Computed values

- Al2Hf2O7 (C2/m): DFT-r2SCAN volume of the conventional unit cell (Z = 2) 271.1 Å³
- MgRh2Zn (Fm-3m): PET-OMat-S (machine-learned potential) volume of the conventional unit cell (16 atoms) 230.8 Å³
- NbW4Si3C8 (P3m1): DFT-PBEsol volume of the conventional unit cell (16 atoms) 190.8 Å³
- RbK4H5 (C2/m): DFT-r2SCAN volume of the conventional unit cell (20 atoms) 470.4 Å³, volume per atom 23.52 Å³
- MgAg2Al (Fm-3m): DFT-PBE volume of the conventional unit cell (Z = 4) 277.4 Å³
- VFeCoSi (F-43m): BEEF-vdW volume of the conventional unit cell 180.9 Å³, number of formula units Z 4
- Cu5InSe4 (P1): r2SCAN+rVV10 volume of the conventional unit cell 1564 Å³, number of formula units Z 8
- Ta2VN3 (R32): DFT-r2SCAN volume of the conventional unit cell (hexagonal axes, Z = 3) 181.6 Å³
- ScNiAl (P6_3/mmc): DFT-PBEsol volume of the conventional unit cell 93.23 Å³, number of formula units Z 2
- IrCu3 (Pmmm): PET-OMAD-S (machine-learned potential) volume of the conventional unit cell (Z = 1) 48.74 Å³, volume per atom 12.18 Å³
- hcp elemental cadmium (P6_3/mmc): PET-OMat-S (machine-learned potential) (remark: doubtful: it relaxed to a cell whose proportions differ from the given one's by over 8%) volume of the conventional unit cell 45.34 Å³, number of atoms in the cell 2
- PtNiCu (P3m1): MACE-MPA-0 (machine-learned potential) volume of the conventional unit cell 39.33 Å³, number of formula units Z 1, volume per atom 13.11 Å³
- Ca4SiIBr3 (P-43m): DFT (LDA) volume of the conventional unit cell 314.3 Å³, number of atoms in the cell 9
- Pd7InBi2Sb2 (C2/m): DFT-r2SCAN volume of the conventional unit cell 494.2 Å³, number of atoms in the cell 24
- In3Ga2P4Sb (R3m): r2SCAN+D3(BJ)-ATM volume of the conventional unit cell (hexagonal axes, 30 atoms) 747.6 Å³, volume per atom 24.92 Å³
- MgAgAs-type ErPtSb: DFT-r2SCAN volume of the conventional unit cell 278.4 Å³, number of formula units Z 4
- wolfram: DFT-PBEsol volume of the conventional unit cell 31.37 Å³, number of atoms in the cell 2
- LaMnRuO6 (P312): r2SCAN+U volume of the conventional unit cell (Z = 1) 115.7 Å³
- YCu2Ag2Zn2 (Imm2): r2SCAN+rVV10 volume of the conventional unit cell (Z = 2) 224.5 Å³
- BaMgSi (I4_1md): DFT-r2SCAN volume of the conventional unit cell (12 atoms) 365.9 Å³
- ZrZn8 (I4/mmm): DFT-r2SCAN volume of the conventional unit cell 272.2 Å³, number of atoms in the cell 18, volume per atom 15.12 Å³
- CsKPdI4 (Pmmm): DFT-r2SCAN volume of the conventional unit cell (7 atoms) 331.1 Å³
- Sn3Ge13 (P3m1): GFN1-xTB (tight binding) volume of the conventional unit cell 411.1 Å³, number of formula units Z 1, volume per atom 25.69 Å³
- KLaTi2O6 (I-42m): DFT (LDA) volume of the conventional unit cell (20 atoms) 228.5 Å³
- Sr2CoTaO6 (Fm-3m): CHGNet 0.3.0 (machine-learned potential) volume of the conventional unit cell (Z = 4) 510.0 Å³
- PbMnWO6 (P312): DFT-r2SCAN volume of the conventional unit cell 120.5 Å³, number of atoms in the cell 9
- Cs2CdPb (Cmcm): DFT-PBEsol volume of the conventional unit cell (16 atoms) 726.7 Å³
- TbPd2P2 (I4/mmm): DFT-r2SCAN volume of the conventional unit cell (Z = 2) 164.6 Å³, volume per atom 16.46 Å³
- L21 YPd2In: r2SCAN+rVV10 volume of the conventional unit cell (Z = 4) 303.4 Å³
- cubic perovskite SrTaO3 (Pm-3m): DFT-r2SCAN volume of the conventional unit cell (5 atoms) 65.50 Å³
- titanite (calcium titanosilicate) (C2/c): DFT-r2SCAN volume of the conventional unit cell (32 atoms) 368.3 Å³
- TiSn3O8 (P3m1): PBE+U volume of the conventional unit cell (12 atoms) 351.2 Å³